Simulation summary

NpAs2 (P4/nmm) by r2SCAN meta-GGA -> volume of the unit cell (Z = 2) 131.4 Å³, volume per atom 21.90 Å³
P2TeSe6 (R3, rhombohedral) by r2SCAN+rVV10 -> volume of the unit cell (hexagonal axes, 27 atoms) 724.4 Å³, volume per atom 26.83 Å³
Cd3HgZn2Se6 (Cm) by HSE06 hybrid DFT -> volume of the unit cell 649.8 Å³, number of atoms in the cell 24, volume per atom 27.08 Å³
Ga5NiCoLa (Imm2, orthorhombic) by r2SCAN+rVV10 -> volume of the unit cell (16 atoms) 265.6 Å³
Co2Zr2AsSb (R3m, rhombohedral) by GGA-PBEsol -> volume of the unit cell (hexagonal axes, 18 atoms) 307.7 Å³
SnTi2O6 (C2, monoclinic) by PET-OMat-S (machine-learned potential) -> volume of the unit cell (18 atoms) 359.6 Å³
Ga2Pd2ScY (P-3m1, trigonal) by r2SCAN meta-GGA -> volume of the unit cell 111.8 Å³, number of atoms in the cell 6, volume per atom 18.63 Å³
BaTe4O9 (C2/c, monoclinic) by r2SCAN0 -> volume of the unit cell (Z = 8) 1891 Å³
Zn2HgMgTe4 (P3m1, trigonal) by GGA-PBEsol -> volume of the unit cell 246.7 Å³, number of formula units Z 1
TlAgHg2As2Se6 (I-42m) by r2SCAN+rVV10 -> volume of the unit cell 1311 Å³, number of atoms in the cell 48
MgGe2As2Se2 (P-3m1) by r2SCAN+rVV10 -> volume of the unit cell 167.0 Å³, number of atoms in the cell 7
KTlCl2 (R-3m, rhombohedral) by HSE06 hybrid DFT -> volume of the unit cell (hexagonal axes, Z = 3) 399.6 Å³, volume per atom 33.30 Å³
calcium difluoride (P4_2/mnm, tetragonal) by GGA-PBEsol -> volume of the unit cell (Z = 2) 94.51 Å³, volume per atom 15.75 Å³
SnAuSb (F-43m, cubic) by r2SCAN meta-GGA -> volume of the unit cell 312.6 Å³, number of atoms in the cell 12
Pb3Cl2Br4 (P-3m1, trigonal) by rev-vdW-DF2 (remark: doubtful: it relaxed to a cell whose proportions differ from the given one's by over 8%) -> volume of the unit cell (9 atoms) 303.4 Å³
SF9As (P6_3, hexagonal) by r2SCAN+D4 -> volume of the unit cell (22 atoms) 328.7 Å³
HfSrP2O8 (P-3m1, trigonal) by r2SCAN+D3(BJ) -> volume of the unit cell 165.1 Å³, number of formula units Z 1
D022 titanium trialuminide (I4/mmm, tetragonal) by GGA-PBEsol -> volume of the unit cell (Z = 2) 124.6 Å³
CoPrB3C (Pbam, orthorhombic) by GGA-PBE -> volume of the unit cell 244.6 Å³, number of atoms in the cell 24, volume per atom 10.19 Å³
In3GaO6 (R3, rhombohedral) by vdW-DF-cx -> volume of the unit cell (hexagonal axes) 367.9 Å³, number of formula units Z 3
BaCs4Cl6 (R-3c, rhombohedral) by r2SCAN meta-GGA -> volume of the unit cell (hexagonal axes) 2658 Å³, number of formula units Z 6
HfTi2CrN4 (R3m, rhombohedral) by GGA-PBEsol -> volume of the unit cell (hexagonal axes, Z = 3) 230.6 Å³
BSbO4 (P3_121, trigonal) by GGA-PBE -> volume of the unit cell (Z = 3) 218.4 Å³
Ni7W (P-6m2, hexagonal) by PET-OMat-S (machine-learned potential) -> volume of the unit cell (Z = 1) 90.72 Å³